Simulation summary

Pt3DyB (#99) was studied in r2SCAN, where its phonon contribution to the Helmholtz free energy (T = 50 K) equals 33 meV atom⁻¹, its phonon contribution to the Helmholtz free energy (T = 100 K) equals 28 meV atom⁻¹, its phonon contribution to the Helmholtz free energy (T = 200 K) equals 6 meV atom⁻¹, its phonon contribution to the Helmholtz free energy (T = 298 K) equals -27 meV atom⁻¹, its phonon contribution to the Helmholtz free energy (T = 600 K) equals -169 meV atom⁻¹ and its phonon contribution to the Helmholtz free energy (T = 1000 K) equals -416 meV atom⁻¹.
Within r²SCAN+U, LaVP2O8 (#5) is found to have a magnetic moment of 0.00 μB per atom.
Within HSE06, CrBrCl (#8) is found to have a calculated energy band gap of 3.16 eV.
RuCo6Mn5 (#65) was studied in r2SCAN, where its Fermi-level DOS projected onto Mn 3d orbitals (per eV per Mn atom) equals 0.61, its Fermi-level DOS projected onto Co 3d orbitals (per eV per Co atom) equals 0.57 and its Fermi-level DOS projected onto Ru 4d orbitals (per eV per Ru atom) equals 0.83.
Mn5CrV4 (#123) was studied in r2SCAN, where its average Bader volume of V equals 11.8 Å3, its average Bader volume of Cr equals 13.4 Å3 and its average Bader volume of Mn equals 14.9 Å3.
BaLa2Cr2O7 (I4/mmm) was studied in r²SCAN+U, where its modulus of rigidity equals 95.3 GPa, its Young modulus equals 240 GPa, its Poisson's ratio (μ) equals 0.26, its ρ_calc equals 6.66 g/cm³, its bulk modulus (K) equals 165 GPa and its universal anisotropy index A^U equals 0.04.
PdMo2Nb3 (#123) was studied in r2SCAN, where its average Bader volume of Nb equals 14.9 Å3, its average Bader volume of Mo equals 18.0 Å3 and its average Bader volume of Pd equals 19.5 Å3.
In2La2Ca2N (#141) was studied in r2SCAN, where its volume per atom equals 26.3 A^3/atom.
Within r2SCAN, In6Zn7 (#166) is found to have a nearest-neighbour Zn–Zn distance of 2.49 Å, a closest Zn–In contact distance of 2.98 Å and a nearest-neighbour In–In distance of 3.14 Å.
Within PBEsol, BiMnCa2O6 (#12) (uniaxial strain ∥ [010]: -1.6%) is found to have a D(E) averaged from about 0.2 eV below to about 0.2 eV above EF of 0.308 states/eV per atom, a spin polarisation of the electronic states near the Fermi level of 29.99 %, a largest atomic spin magnetic moment of 2.602 μB, an E(ε) − E(0) of 1.878 meV atom⁻¹ and an axial stress under uniaxial loading (tensile positive) of -2.820 GPa.
IrRhGe4 (#15) was studied in r2SCAN, where its calculated energy band gap equals 0.00 eV.
Al7Pt4Sc3 (#12) was studied in r2SCAN, where its C46 equals 0.9 GPa.